K6NiCl8 (Fm-3m) was studied in r2SCAN+U+rVV10, where its valence band effective density of states Nv at 300 K equals 9.5e+20 cm⁻³, its separation of the two highest valence bands in the VBM spin channel equals 0.00 eV and its separation of the valence-band edges of the two spin channels equals 0.29 eV.

LaRuCuB2 (I-4m2) was studied in HSE12s, where its D(E) averaged from about 0.2 eV below to about 0.2 eV above EF equals 0.353 states/eV per atom, its G_VRH equals 78.19 GPa, its E_Hill equals 196.0 GPa, its C11 equals 268.3 GPa, its C12 equals 100.5 GPa and its C13 equals 77.00 GPa.

AlMgPt2 (I4/mmm) (in the MgPt2In lattice) was studied in r2SCAN meta-GGA, where its D(E) averaged from about 0.2 eV below to about 0.2 eV above EF equals 0.227 states/eV per atom and its mean carrier speed at the Fermi energy equals 10.86 10⁵ m/s.

Within r2SCAN meta-GGA, Au2Mg4Sn (R-3m) is found to have a modulus of elasticity in shear of 17.6 GPa, a modulus of elasticity in tension of 48.0 GPa, a negative ratio of transverse to axial strain of 0.36, a density of 6.93 g/cm³, a bulk modulus B of 57.6 GPa and a universal anisotropy index (5G_V/GR + KV/KR − 6) of 3.5.

Within r2SCAN meta-GGA, Ge3O11Pb5 (P3) is found to have a minimum Ge–O interatomic distance of 1.73 angstrom and a minimum Pb–O interatomic distance of 2.20 angstrom.

MnNbO3 (P-1) (at T = 300 K) was studied in r2SCAN+U, where its single-grain lattice thermal conductivity κl (a axis, 100 nm grain) equals 4.8 W/mK, its b-axis κph within one 100 nm crystallite equals 4.9 W/mK and its lattice contribution to the thermal conductivity along c within one grain of size 100 nm equals 3.9 W/mK.

Within r2SCAN+rVV10 shifted to the HSE06 gap, Er2Rb3S6Tb (C2/m) is found to have a long-wavelength refractive index of 2.15, a high-frequency dielectric constant of 4.62, a real part of the complex refractive index at 589 nm of 2.24, a birefringence Δn at long wavelengths of 0.083, a birefringence at 589 nm of 0.105 and a V-number of 16.

O12Ti3Y4 (R-3) was studied in DD-RSH-CAM, where its theoretical band gap equals 5.46 eV.

N3Y2Zn3Zr4 (C2/c) was studied in r2SCAN meta-GGA, where its n(Y 4d) per atom summed over filled states equals 2.0, its centre of gravity of the occupied Y 4d states with respect to the Fermi energy equals -2.18 eV, its n(Zr 4d) per atom summed over filled states equals 2.9, its centre of gravity of the occupied Zr 4d states with respect to the Fermi energy equals -2.41 eV, its n(Zn 3d) per atom summed over filled states equals 9.9 and its centre of gravity of the occupied Zn 3d states with respect to the Fermi energy equals -6.90 eV.

Sn3TeSe5 (R3) (+1.5% biaxial strain in the (0001) plane, other dimensions held) was studied in rVV10, where its lowest optical phonon frequency at Γ (imaginary shown as negative) equals 48.83 cm⁻¹.

Cl3CsMg (P6_3/mmc) (at T = 300 K) was studied in r2SCAN+rVV10, where its single-grain lattice thermal conductivity κl (a axis, 100 nm grain) equals 0.55 W/mK, its b-axis κph within one 100 nm crystallite equals 0.55 W/mK and its lattice contribution to the thermal conductivity along c within one grain of size 100 nm equals 3.8 W/mK.

In5Sn2 (C2/m) was studied in r2SCAN meta-GGA, where its minimum In–Sn interatomic distance equals 3.10 angstrom and its nearest-neighbour In–In distance equals 3.13 angstrom.

Within r2SCAN meta-GGA, CaAg3Ga2 (P6/mmm) is found to have a main component Vzz of the EFG tensor at Ga of -6.23 ×10²¹ V/m², an electric field gradient asymmetry η at the gallium nucleus of 0.00, an absolute value of eQV_zz/h at the gallium nucleus of 25.8 MHz and a maximum gallium nuclear quadrupole resonance (NQR) frequency of 12.9 MHz.

ZrZnAl (P63/mmc) was studied in r2SCAN meta-GGA, where its L* equals 74, its CIE a* equals 1, its CIELAB b* (+ yellow, − blue) equals 5 and its metric chroma C*ab equals 6.

Cu7Pd4Pt (P-3m1) was studied in r2SCAN meta-GGA, where its modulus of elasticity in shear equals 65.5 GPa, its modulus of elasticity in tension equals 175 GPa, its negative ratio of transverse to axial strain equals 0.34, its density equals 11.2 g/cm³, its bulk modulus B equals 179 GPa and its universal anisotropy index (5G_V/GR + KV/KR − 6) equals 1.0.

S2Sb2Te (R3m) was studied in AMSET without the carriers' screening of phonons (r2SCAN's bands fitted to HSE06's, with spin-orbit coupling), where its relative contribution of polar optical phonons to electron scattering in the pure crystal at 300 K equals 85 %, its n-type power factor anisotropy at 300 K (AMSET, best-axis peak over worst-axis value at the same doping) equals 2.6, its AMSET-calculated best-axis power factor (PF) at 300 K, maximized over electron concentration equals 5.0 μW/(cm K²), its electrical conductivity σ calculated with AMSET for 10¹⁹ cm⁻³ electron doping at 300 K equals 175 S/cm and its electron drift mobility μ computed using AMSET at a carrier density of 10¹⁹ cm⁻³ and 300 K equals 109 cm²/(V s).

Nb2Te3 (C2/m) was studied in r2SCAN+rVV10, where its RMS atomic displacement (Nb, a axis, 298 K) equals 0.088 angstrom, its Nb rms displacement from equilibrium along b, ⟨u_b²⟩^(1/2), at 298 K equals 0.097 angstrom, its square root of the c-axis mean-square displacement (MSD) of Nb at 298 K equals 0.074 angstrom, its RMS atomic displacement (Te, a axis, 298 K) equals 0.091 angstrom, its Te rms displacement from equilibrium along b, ⟨u_b²⟩^(1/2), at 298 K equals 0.080 angstrom and its square root of the c-axis mean-square displacement (MSD) of Te at 298 K equals 0.082 angstrom.

Within r2SCAN meta-GGA, La4N2S3 (Pnnm) is found to have a pressure coefficient of the highest-frequency mode of -1.3 cm-1/GPa, a mode gamma of the highest-energy phonon of -0.11, a minimum mode Grüneisen parameter γ_min (ω ≥ 50 cm-1) of -3.4 and an elastic bulk modulus of 44 GPa.

Ba3Se4Y (Cmmm) was studied in r2SCAN+rVV10, where its bare conduction-electron plasma energy Ep equals 3.07 eV, its minimum unscreened plasma energy over polarizations equals 2.93 eV, its lowest bulk plasmon energy equals 1.34 eV, its interband threshold energy Eib equals 0.62 eV, its transparency bandwidth above the plasmon resonance equals 1.79 eV and its solar absorptivity of the opaque material equals 72 %.

Rb4AgF5 (I4) was studied in r2SCAN meta-GGA, where its energy above the convex hull equals 32 meV/atom, its cohesive energy per atom equals 3.53 eV atom⁻¹ and its density equals 4.37 g/cm³.

Within r2SCAN meta-GGA, C2ScTa (R-3m) is found to have a theoretical band gap of 0.00 eV.

Au5LaS4 (P-1) was studied in r2SCAN meta-GGA, where its density equals 8.859 g/cm³, its average nearest-neighbor distance equals 2.375 angstrom, its a-axis lattice constant equals 4.513 angstrom, its lattice parameter b equals 7.099 angstrom, its length of lattice vector c equals 7.598 angstrom and its average La-site bond length (6 nearest neighbors) equals 2.955 angstrom.

Within r2SCAN meta-GGA, Au2Ca3Zn9 (Immm) is found to have an imaginary part of the dielectric constant due to interband transitions at 0.5 eV of 106, an imaginary part of the dielectric constant due to interband transitions at 0.75 eV of 64, an imaginary part of the dielectric constant due to interband transitions at 1 eV of 45, an imaginary part of the dielectric constant due to interband transitions at 1.25 eV of 37, an imaginary part of the dielectric constant due to interband transitions at 1.5 eV of 26 and an imaginary part of the dielectric constant due to interband transitions at 2 eV of 15.

InPt4Y (F-43m) was studied in PET-OMat-S (machine-learned potential) (remark: without LO-TO splitting), where its ω_max(Γ) equals 230 cm⁻¹.